First-principles data

Task: estimate the HSE06+SOC result for electrons in Na2Se2 (P63/mmc).
Answer: S at carrier concentration 1e+18 cm⁻³ and T = 300 K -365 uV/K, S at carrier concentration 1e+19 cm⁻³ and T = 300 K -179 uV/K and S at carrier concentration 1e+20 cm⁻³ and T = 300 K -57 uV/K

Task: estimate the r²SCAN+SOC result for hole transport in La(CN2)F (Cmcm).
Answer: S at carrier concentration 1e+18 cm⁻³ and T = 300 K 496 uV/K, S at carrier concentration 1e+19 cm⁻³ and T = 300 K 300 uV/K, S at carrier concentration 1e+20 cm⁻³ and T = 300 K 126 uV/K and S at carrier concentration 1e+21 cm⁻³ and T = 300 K 35 uV/K